First-principles data

crystal, symmetry, theory, adsorption energy of atomic oxygen at the GGA-RPBE level [eV], RPBE Ead(CO) [eV], ΔE(*O) − ΔE(*CO) (GGA-RPBE) [eV]
(001)-oriented Mn3V3O8 surface, "C2/m, No. 12", RPBE, 0.26, -1.20, 1.46